Simulation summary

Au3TaTe4 (P-43m) | r²SCAN+rVV10 | theoretical volume deformation potential of the minimum direct band gap: 0.32 eV | K: 32.4 GPa
orthorhombic La2Ti2O7 (Cmc21) | DFT-r2SCAN | theoretical volume deformation potential of the minimum direct band gap: 3.36 eV | K: 133 GPa
TlHoSe2 (R-3m) | r²SCAN+rVV10 (remark: 4f levels left out) | theoretical volume deformation potential of the minimum direct band gap: 0.76 eV | K: 47.1 GPa
monoclinic GeP (C2/m) | r²SCAN+rVV10 | theoretical volume deformation potential of the minimum direct band gap: 6.02 eV | K: 19.4 GPa
Li2ZnGeS4 (Pc) | DFT-r2SCAN | theoretical volume deformation potential of the minimum direct band gap: -0.19 eV | K: 45.2 GPa
Ba4Mn3TiO12 (R-3m) | r²SCAN+U | theoretical volume deformation potential of the minimum direct band gap: -3.69 eV | logarithmic volume derivative of the magnetic moment: 0.42 | K: 135 GPa